Calculations on Ag2V2O7 (silver vanadium oxide) (C2/c) with r²SCAN+U yield a total spin moment per formula unit of 0.00 μB.